DFT results

According to r2SCAN, Fe₄RhIr [C2/m, no. 12] has a Fe–Fe nearest-neighbor distance of 2.52 Å, a closest Fe–Ir contact distance of 2.58 Å and a closest Fe–Rh contact distance of 2.58 Å.
At the r2SCAN level, Sc₂Hf₂Rh₃ [R3̄m, no. 166] shows a Sc 3d projected DOS at the Fermi level (states/eV per Sc atom) of 0.35, a Hf 5d projected DOS at the Fermi level (states/eV per Hf atom) of 0.43 and a Rh 4d projected DOS at the Fermi level (states/eV per Rh atom) of 0.11.
At the r2SCAN level, Ti3Ru2Cu [I4/mmm] (I4/mmm order with 67% unlike pairs) shows an electronic density of states near the Fermi level (within about 0.4 eV) of 0.638 states/eV per atom and an energy relative to the P4/mmm ordering of 15.63 meV per atom.
According to r2SCAN, La₂MgIn [Fm3̄m, no. 225] has a lightness (L*) of 80, an a* coordinate in CIELAB color space of 1, a b* value of -5 and a metric chroma C*ab of 5.
At the r2SCAN+rVV10 level, InSbS₃ [Pnma, no. 62] shows a dν/dP of the highest-wavenumber mode of -2.1 cm-1/GPa, a mode Grüneisen parameter γ of the highest optical phonon of -0.22, a γ_min for phonon modes with ω ≥ 50 cm-1 of -0.74 and an incompressibility of 33 GPa.
At the r2SCAN+rVV10 level, C₁₈H₆Mg₃O₁₂ [R3̄, no. 148] shows a C15 of 5.1 GPa.
At the r2SCAN level, CaY2Pd9 [P4/mmm] shows a ρλ along the worst axis of 17.5 ×10⁻¹⁶ Ω m².
At the r2SCAN+rVV10 level, the tetragonal HfO₂(001)/cubic Gd₂Sn₂O₇(110) interface shows an interface separation energy of 1.33 J m⁻², a shortest distance across the interface of 2.01 Å and an interface dipole Δ of 1.48 eV.
At the r2SCAN level, HfMnSi [Pnma, no. 62] shows a largest atomic magnetic moment of 3.05 μ_B, a spontaneous magnetization of 0.00 T, a magnitude of the spin polarisation P at the Fermi energy of 0.00 % and an E(lowest non-FM order) − E(FM) of -64 meV per magnetic atom.
At the r2SCAN with HSE06 band edges level, a Si atom occupying a P lattice site in BaP₈ [P1̄, no. 2] (lattice site 2i, frac. coords [0.1, 0.73, 0.96]) shows a no. of unpaired e⁻ (charge +1) of 0.00, a no. of unpaired e⁻ (charge 0) of 1 and a no. of unpaired e⁻ (charge -1) of 0.00.
At the r2SCAN level, Pd4AgAu [Cmmm] shows an electric field gradient Vzz at Ag of -0.33 ×10²¹ V/m².
At the r2SCAN+rVV10 level, ordered Sb₂Se₀.₇₅S₂.₂₅ [P1̄, no. 2] (remark: without LO-TO splitting) shows a maximum zone-center phonon frequency (no LO-TO splitting) of 332 cm-1.
According to r2SCAN, La₃Pd₂CuIn₃ [P6̄2m, no. 189] has a closest Cu–In contact distance of 2.78 Å, a closest Pd–In contact distance of 3.00 Å and a closest La–Pd contact distance of 3.12 Å.
According to r2SCAN+rVV10, NbSe₂I₂ [C2/m, no. 12] has a hull distance of 0.0 meV per atom, a cohesive energy of the solid of 3.69 eV atom⁻¹, a density ρ of 5.54 g/cc and an E_form (SOC) of -0.668 eV atom⁻¹.
According to r2SCAN, Reuss's bound at 300 K, LaMnAsO₆ [P312, no. 149] has a bulk modulus (Reuss bound) at 300 K calculated with r²SCAN of 158.2 GPa.
According to HSE06, the Sc-Si pair (Sc(Si)–Si(C)) in 4H-SiC [P6₃mc, no. 186] (remark: shallow levels aren't counted) has a lowest stable net charge of -1 e.
According to r2SCAN+rVV10, the tetragonal CuAl₂(101)/cubic Ge(100) interface has a shortest distance across the interface of 2.28 Å and an interface dipole Δ of 0.0205 eV.
According to r2SCAN+rVV10, MgAl₃NOF₁₂ [Pmm2, no. 25] has a density ρ of 2.94 g/cc, an energy above the lowest-energy combination of other phases of 72 meV per atom and a cohesive energy of the solid of 5.02 eV atom⁻¹.
According to r2SCAN+rVV10, C₁₃H₁₄N₂O₃S [P1̄, no. 2] has a bulk modulus of 14 GPa.
According to SOGGA, Hf₃Zr₂In₃ [Immm, no. 71] has an electronic density of states near the Fermi level (within about 0.2 eV) of 0.797 states/eV per atom.
At the r2SCAN+U level, Na₂NpMoO₆ [P2₁/c, no. 14] shows a net spin moment of 0.30 Bohr magnetons per atom.
At the HSE06 level, La2TaNbN4O2 [Pm] shows a theoretical VBM–CBM gap of 2.06 eV.
According to r2SCAN, ThTaN3 [Pm-3m] has a bulk modulus of 259 GPa.
At the HSE06 level, Ca₄Y₃ScTe₈ [R3̄m, no. 166] shows a maximum absolute site-projected moment within Sc spheres of 0.31 μ_B.
At the r2SCAN level, a-Fe₇₃P₁₉B₈ (remark: a learned potential made the glass) shows a density ρ of 6.98 g/cc.
According to AMSET without the carriers' screening of phonons (r2SCAN's bands fitted to HSE06's, with spin-orbit coupling), Hg₂Zn₂TeSe₃ [C2, no. 5] has a μh (AMSET, 600 K) of 16 cm²/(V s), a maximum p-type power factor at 600 K from AMSET of 10.1 μW/(cm K²), a S (AMSET, p = 10¹⁹ cm⁻³, T = 600 K) of 368 μV/K, a p-type zT_max at 600 K for an assumed κ_lat of 0.39, a hole mobility μh at 600 K along the second-highest-mobility axis (AMSET) of 15 cm²/(V s) and a polar optical phonon scattering rate of holes in the pure crystal at 600 K of 171.9 per ps.
At the r2SCAN+rVV10 level, TlIn₂GaCl₄ [P2/m, no. 10] shows a theoretical smallest direct gap of 1.51 eV and a theoretical band gap in the presence of spin-orbit coupling of 1.44 eV.
According to r2SCAN+U+rVV10, NH₄Fe(HPO₃)₂ [P6₃mc, no. 186] has a heat of formation of -1.39 eV atom⁻¹.
At the r2SCAN with HSE06 band edges level, Zn on Si's site in orthorhombic ZnSiN2 [Pna21] (in the growth that favours it most) (remark: further charges may be stable) shows a ΔEf(q = +4) with the Fermi energy at the VBM of 4.57 eV, a ΔEf(q = +3) with the Fermi energy at the VBM of 4.32 eV, a ΔEf(q = +2) with the Fermi energy at the VBM of 4.41 eV, a ΔEf(q = +1) with the Fermi energy at the VBM of 4.96 eV, a ΔEf(q = -1) with the Fermi energy at the VBM of 6.37 eV and a ΔEf(q = -2) with the Fermi energy at the VBM of 8.39 eV.
At the r2SCAN+rVV10 level, S4At2O15 [P1] shows a ⟨V_Bader⟩(S) of 3.8 Å³, a ⟨V_Bader⟩(At) of 24.9 Å³ and a ⟨V_Bader⟩(O) of 15.6 Å³.
According to optB88-vdW, HfPt₂Se₄Te₂ [P3̄m1, no. 164] (remark: doubtful) has an electronic density of states near the Fermi level (within about 0.2 eV) of 0.328 states/eV per atom.
At the LAK level, C14 YOs₂ [P6₃/mmc, no. 194] shows a net spin moment of 0.24 Bohr magnetons per atom.